Computed values

Within r2SCAN+rVV10, BL MnCoTe4 is found to have an out-of-plane interlayer stiffness of 88.1 GPa/nm, a shear stiffness per unit area of 15.7 GPa/nm and an interlayer gap between outermost atomic planes of 2.919 Å.

Within r2SCAN+rVV10, BL CuTe is found to have an out-of-plane interlayer stiffness of 46.2 GPa/nm, a shear stiffness per unit area of 20.6 GPa/nm and an interlayer gap between outermost atomic planes of 3.28 Å.

BL Nb2AgTe4 was studied in r2SCAN+rVV10, where its out-of-plane interlayer stiffness equals 66.1 GPa/nm, its shear stiffness per unit area equals 9.7 GPa/nm and its interlayer gap between outermost atomic planes equals 3.339 Å.

bilayer NiGa2S4 was studied in r2SCAN+rVV10, where its out-of-plane interlayer stiffness equals 47.2 GPa/nm, its shear stiffness per unit area equals 12.8 GPa/nm and its interlayer gap between outermost atomic planes equals 3.196 Å.

bilayer InSe was studied in r2SCAN+rVV10, where its out-of-plane interlayer stiffness equals 39.6 GPa/nm, its shear stiffness per unit area equals 12.4 GPa/nm and its interlayer gap between outermost atomic planes equals 3.111 Å.

bilayer Mn2Ga2S5 was studied in r2SCAN+rVV10, where its out-of-plane interlayer stiffness equals 44.1 GPa/nm, its shear stiffness per unit area equals 12.3 GPa/nm and its interlayer gap between outermost atomic planes equals 3.17 Å.

BL AgCSO3F3 was studied in r2SCAN+rVV10 (remark: this method failed a lab check: normal stiffness), where its out-of-plane interlayer stiffness equals 39.9 GPa/nm.

bilayer CrPS3 was studied in r2SCAN+rVV10, where its out-of-plane interlayer stiffness equals 54.9 GPa/nm, its shear stiffness per unit area equals 12.4 GPa/nm and its interlayer gap between outermost atomic planes equals 3.277 Å.

bilayer Bi2Te2S was studied in r2SCAN+rVV10, where its out-of-plane interlayer stiffness equals 34.7 GPa/nm, its shear stiffness per unit area equals 14.2 GPa/nm and its interlayer gap between outermost atomic planes equals 3.158 Å.

BL PtTe2 was studied in r2SCAN+rVV10, where its out-of-plane interlayer stiffness equals 91.4 GPa/nm, its shear stiffness per unit area equals 64.1 GPa/nm and its interlayer gap between outermost atomic planes equals 2.611 Å.